{"compound": "43.3Ta2O5-42.5HfO2-14.2Al2O3 glass (mol%)", "method": "r2SCAN+rVV10", "remark": "a learned potential made the glass; this method failed its lab check; its conductivities tend to be low", "Allen-Feldman thermal conductivity (100 K) [W/(m K)]": 0.358, "Allen-Feldman thermal conductivity (150 K) [W/(m K)]": 0.490, "Allen-Feldman thermal conductivity (200 K) [W/(m K)]": 0.589, "Allen-Feldman thermal conductivity (250 K) [W/(m K)]": 0.664, "Allen-Feldman thermal conductivity (400 K) [W/(m K)]": 0.793, "Allen-Feldman thermal conductivity (500 K) [W/(m K)]": 0.837}
{"compound": "HgN2F2", "space_group": "C2/m", "method": "r2SCAN+rVV10", "field gradient Vzz (N) [×10²¹ V/m²]": -11.3, "field gradient's asymmetry (N)": 0.01, "quadrupole coupling size (N) [MHz]": 5.58, "highest NQR line (N) [MHz]": 4.21, "field gradient Vzz (F) [×10²¹ V/m²]": -4.86, "field gradient's asymmetry (F)": 0.07}
{"compound": "Ir5La2Ge4", "space_group": "#69", "method": "r²SCAN", "absorption of a small sphere in water (400 to 700 nm) [μm²/μm³]": 18, "absorption of a small sphere in water (700 to 1350 nm) [μm²/μm³]": 4.3}
{"compound": "Ge2ON2", "space_group": "#36", "method": "r²SCAN", "elastic constant (C44) [GPa]": 62.9, "elastic constant (C55) [GPa]": 57.3, "elastic constant (C66) [GPa]": 68.1}
{"compound": "Bi2Pd", "space_group": "#140", "method": "the RPA on formation and cohesion (on r2SCAN's orbitals)", "formation energy by the RPA [eV per atom]": -0.22, "cohesive energy by the RPA [eV per atom]": 3.09}
{"compound": "Zn4CoHf5", "space_group": "#123", "method": "r²SCAN", "magnetisation [T]": 0.091, "spin polarisation at Fermi level [%]": 46}
{"compound": "SnAlCuSe4", "space_group": "#82", "system": "mobile holes (h⁺)", "method": "r2SCAN + spin-orbit coupling", "remark": "The undoped crystal's own electrons and holes change the coefficient by 10 μV/K or more up to 10¹⁸ per cm³ at 900 K, and the second set's often at heavier doping and lower temperature too. Those values hang on the gap, and on giving electrons and holes the same relaxation time. r2SCAN usually makes a gap too narrow. HSE06 gives these bands a gap of 1.52 eV", "Seebeck coefficient at 300 K (doping 1e+18 per cm³) [μV/K]": 545, "Seebeck coefficient at 300 K (doping 1e+19 per cm³) [μV/K]": 354, "Seebeck coefficient at 300 K (doping 1e+20 per cm³) [μV/K]": 194, "Seebeck coefficient at 300 K (doping 1e+21 per cm³) [μV/K]": 89}
{"compound": "ordered Mg0.5Zn1.5Ga", "space_group": "#71", "method": "r²SCAN", "formation energy [eV per atom]": -0.05}